r2SCAN+U gives triclinic MgMn₂(PO₄)₂F₂ (P1, No. 1) a Curie–Weiss θ of 16 K.
r2SCAN+U predicts that monoclinic CaMoSbO₆ (C2/c, No. 15) has a Curie–Weiss θ of -5.4 K.
r2SCAN+U+rVV10 gives monoclinic aluminum vanadium bromide Al₂VBr₈ (C2/c, No. 15) a Curie–Weiss θ of -3.2 K.
r2SCAN+U gives triclinic cesium nickel chromium oxide CsNiCr₂O₈ (P-1, No. 2) a Curie–Weiss θ of 0.13 K.
r²SCAN gives Ra2OsO4 (I4/mmm) a Curie–Weiss θ of 77 K.
r2SCAN+U+rVV10 gives monoclinic rubidium manganese palladium chloride RbMnPdCl₆ (Cm, No. 8) a Curie–Weiss θ of -62 K.
r²SCAN predicts that Ca4MnN4 (P-1) has a Curie–Weiss θ of -23 K.
r2SCAN+U gives rhombohedral Sr₂Mn(BO₃)₂ (R-3m, No. 166) a Curie–Weiss θ of -37 K.
r2SCAN+U gives triclinic Mg₃Fe₃(PO₄)₄ (P1, No. 1) a Curie–Weiss θ of -2.1 K.
r2SCAN+U+rVV10 gives orthorhombic ordered TiI₁.₅Cl₀.₅ (Pmn2₁, No. 31) a Curie–Weiss θ of -80 K.
r²SCAN gives orthorhombic ordered Hf₁.₅Ti₁.₅In (Pmmm, No. 47) a Curie–Weiss θ of -458 K.
r2SCAN+U gives triclinic indium manganite (P-1, No. 2) a Curie–Weiss θ of -30 K.
r2SCAN+U+rVV10 gives triclinic CuFeBr₃Cl (P1, No. 1) a Curie–Weiss θ of -30 K.
r²SCAN gives RhGeF6 (P-1) a Curie–Weiss θ of 1.2 K.
r²SCAN predicts that tetragonal InRuSbO₆ (P4₂nm, No. 102) has a Curie–Weiss θ of -60 K.
r2SCAN+U predicts that monoclinic lithium aluminum chromium oxide Li₃Al₂CrO₆ (C2/m, No. 12) has a Curie–Weiss θ of -12 K.
r2SCAN+rVV10 predicts that tetragonal cesium iridium chloride Cs₃IrCl₇ (P4/mbm, No. 127) has a Curie–Weiss θ of -13 K.
r2SCAN+U gives monoclinic lithium bismuth manganese oxide Li₄BiMnO₆ (C2, No. 5) a Curie–Weiss θ of -23 K.
r2SCAN+rVV10 gives triclinic C₂₆H₂₈CoN₂O₁₀ (P-1, No. 2) a Curie–Weiss θ of -0.64 K.
r²SCAN gives orthorhombic thorium molybdenum boride ThMoB₄ (Cmmm, No. 65) a Curie–Weiss θ of 88 K.
r2SCAN+U predicts that rhombohedral NiPt(BO₃)₂ (R-3, No. 148) has a Curie–Weiss θ of 1.6 K.
r²SCAN predicts that monoclinic palladium platinum fluoride PdPt₂F₉ (C2, No. 5) has a Curie–Weiss θ of 17 K.
r²SCAN gives Y2CoRhAl (Imm2) (remark: The state that began with all its spins parallel has lost its moments, and lies 25 meV per spin above this order in r2SCAN, which is far less than parallel spins do in the model. So its spins don't follow the model, and none of these values can be relied on) a Curie–Weiss θ of -259 K.
r2SCAN+U predicts that K2CuCl2F2 (Cmce) has a Curie–Weiss θ of 21 K.
r2SCAN+U predicts that SrMn(AsO4)2 (C2/m) has a Curie–Weiss θ of -26 K.
r2SCAN+rVV10 predicts that monoclinic cesium sodium ruthenium bromide CsNaRuBr₆ (C2, No. 5) has a Curie–Weiss θ of -18 K.
r2SCAN+rVV10 predicts that triclinic C₂H₇GdO₈S (P-1, No. 2) has a Curie–Weiss θ of 0.73 K.
r2SCAN+U predicts that orthorhombic silver nickel gallium fluoride AgNi₂GaF₈ (Cmmm, No. 65) has a Curie–Weiss θ of -24 K.
r2SCAN+U predicts that FeSnF6 (P-1) has a Curie–Weiss θ of -8.5 K.
r2SCAN+U gives tetragonal iron titanium niobium oxide FeTiNbO₆ (P4₂nm, No. 102) a Curie–Weiss θ of -24 K.
r2SCAN+U predicts that KFe(SO4)2 (C2/m) has a Curie–Weiss θ of -51 K.
r²SCAN gives triclinic lanthanum rhodium ruthenium oxide La₂RhRuO₈ (P-1, No. 2) a Curie–Weiss θ of -133 K.